First-principles data

Crystal & Space group & System & Theory & net magnetic moment μ [μ_B/atom] \\
\hline
Mg2FeNbO6 & R3 & - & r2SCAN+U & 0.00 \\
IrNi$_{2}$ & Cmcm & - & r2SCAN & 0.66 \\
Cu$_{6}$AgCo & P2/m & - & PBEsol & 0.17 \\
Ga$_{2}$Co$_{4}$MnV & R-3m & R-3m atomic arrangement with 100% mixed pairs & PBEsol & 0.75 \\